Calculated properties

PET-OMat-S (machine-learned potential) gives Ca₃Ga [P4/mmm] a unit cell volume of 133.4 Å³, a number of atoms in the cell of 4 and a volume per atom of 33.35 Å³. DFT-PBEsol predicts that magnesium thiogallate [Cccm] has a cell volume V (28 atoms) of 555.6 Å³ and a volume per atom of 19.84 Å³. WC predicts that TaW₂Cu [Fm3̄m] has a volume of the conventional unit cell (16 atoms) of 244.5 Å³ and a volume per atom of 15.28 Å³. DFT-HSE06 predicts that SrAuZnGa2 [I-4m2] has a cell volume of 211.7 Å³, a number of atoms in the cell of 10 and a volume per atom of 21.17 Å³.